First-principles data

## BiAlTaO6 (P312, No. 149)
r2SCAN results
volume of the conventional unit cell: 106.9 Å³
number of formula units Z: 1

## B2 NiAl
PBE results
volume of the conventional unit cell (Z = 1): 24.22 Å³

## LiTiNbN3 (Imm2, No. 44)
r2SCAN results
volume of the conventional unit cell (Z = 2): 115.9 Å³
volume per atom: 9.660 Å³

## La4YIn5 (P4/mmm, No. 123)
PET-OMat-S (machine-learned potential) results
volume of the conventional unit cell (10 atoms): 301.6 Å³

## rutile NbO2
MACE-MPA-0 (machine-learned potential) results
volume of the conventional unit cell: 73.36 Å³
number of formula units Z: 2

## Au2Ga2Sb (P63/mmc, No. 194)
r2SCAN results
volume of the conventional unit cell (10 atoms): 209.7 Å³

## CeZn6Al3 (Cmmm, No. 65)
r2SCAN results
volume of the conventional unit cell: 343.6 Å³
number of formula units Z: 2
volume per atom: 17.18 Å³

## Ti2V2N (P4/mmm, No. 123)
HSE06 results
volume of the conventional unit cell (Z = 1): 64.66 Å³